Simulation summary

Formula & Space group & Case & Functional & Calculated band gap [eV] \\
\hline
Cs2NaZrBr6 & Fm-3m & - & hybrid DFT (HSE06) & 1.44 \\
tetragonal Nb₂PtPd & I4/mmm, tetragonal & on the lattice of Nb2PtNi & hybrid DFT (HSE06) & 0.00 \\